Calculated properties

Within PBEsol, Ta₃Se₂ [#139] is found to have a density of 12.16 g/cm³, an energy above competing phases of 34 meV/atom and a states at Fermi level of 0.41 per eV per atom. TlMnF4 [C2/c] was studied in r2SCAN+U, where its bulk over shear modulus equals 2.33, its longitudinal sound speed equals 3.11 km/s, its transverse sound speed equals 1.62 km/s, its mean sound speed equals 1.82 km/s, its Debye temperature equals 219 K and its minimum lattice thermal conductivity equals 0.58 W/(m K). TbCrTeO6 [P-31c] was studied in r2SCAN+U, where its distance to the next valence band of its spin equals 0.00 eV. Within rVV10, SnTiMoS₅Se [#8] is found to have a density of states within about 0.4 eV of the Fermi level of 0.490 states/eV per atom, a shear modulus (Hill average) of 21.96 GPa, a Young's modulus (Hill average) of 55.23 GPa, a highest zone-centre vibration of the computed cell of 347.0 cm⁻¹ and a Poisson's ratio (Hill average) of 0.257. Zr2Nb3Cr [R-3m] was studied in PBEsol, where its calculated band gap equals 0.0 eV. Within r2SCAN with HSE06 band edges, O vacancy in BaSr2(AsO4)2 [R-3m] (site 18h at 0.16 0.84 0.56, in the growth that favours it most) (remark: further charges may be stable; The perfect crystal gains by a distortion that a defect or a carrier set off in another calculation, so it is probably unstable at 0 K, and these numbers are for the undistorted form) is found to have a formation energy with Fermi level at valence band top (charge +2) of -4.77 eV, a formation energy with Fermi level at valence band top (charge +1) of -2.04 eV and a formation energy with Fermi level at valence band top (charge 0) of 0.07 eV. Th(AsO4)Br [C2/m] was studied in HSE06, where its calculated least direct gap equals 4.44 eV, its calculated band gap with spin-orbit coupling equals 4.42 eV and its calculated least direct gap with spin-orbit coupling equals 4.42 eV. TmCo₂B₂C [#139] was studied in r²SCAN, where its energy of formation equals -0.5 eV/atom.